Calculated properties

r2SCAN meta-GGA gives Fe3Zn2 (space group P-1) a bulk modulus of 138 GPa.
r2SCAN meta-GGA gives Li6NdB3O9 (space group P2_1/c) a bulk modulus of 80 GPa.
r2SCAN meta-GGA gives TiMnIrGe (space group F-43m) a bulk modulus of 240 GPa.
r2SCAN meta-GGA predicts that CdCa3Se3S (space group Pm-3m) has a bulk modulus of 58 GPa.